Simulation summary

With r²SCAN, we obtain for ScZr4Zn5 (P4/mmm) a (ρλ)_max (worst transport axis) of 34.8 ×10⁻¹⁶ Ω m².

With r²SCAN, we obtain for orthorhombic intermetallic TaMo7 (#47) a (ρλ)_max (worst transport axis) of 8.03 ×10⁻¹⁶ Ω m².

With r2SCAN+rVV10, we obtain for La3IrS2 (I4/mmm) a (ρλ)_max (worst transport axis) of 30.4 ×10⁻¹⁶ Ω m².

Calculations on tetragonal intermetallic SrAgGa3 (#119) with r²SCAN yield a (ρλ)_max (worst transport axis) of 15.3 ×10⁻¹⁶ Ω m².

With r²SCAN, we obtain for tetragonal intermetallic Mg5IrPd4 (#123) a (ρλ)_max (worst transport axis) of 19.5 ×10⁻¹⁶ Ω m².

Calculations on tetragonal intermetallic Hf2Ni9Sn (#123) with r²SCAN yield a (ρλ)_max (worst transport axis) of 165 ×10⁻¹⁶ Ω m².

Calculations on orthorhombic ZrNi2B2 (zirconium nickel boride) (#36) with r²SCAN yield a (ρλ)_max (worst transport axis) of 14.9 ×10⁻¹⁶ Ω m².

With r²SCAN, we obtain for tetragonal intermetallic ScZr2Pd3 (#123) a (ρλ)_max (worst transport axis) of 14.7 ×10⁻¹⁶ Ω m².

Calculations on hexagonal Zr6MnSi2 (zirconium manganese silicide) (#189) with r²SCAN yield a (ρλ)_max (worst transport axis) of 30.6 ×10⁻¹⁶ Ω m² and a transport spin polarization of 25 %.

Calculations on Ta2CrMn8Al (Cm) with r²SCAN yield a (ρλ)_max (worst transport axis) of 86.5 ×10⁻¹⁶ Ω m².

With r²SCAN, we obtain for Y3Ru2Si4 (C2/m) a (ρλ)_max (worst transport axis) of 37.0 ×10⁻¹⁶ Ω m².

Calculations on tetragonal intermetallic MgInGa6 (#123) with r²SCAN yield a (ρλ)_max (worst transport axis) of 9.08 ×10⁻¹⁶ Ω m².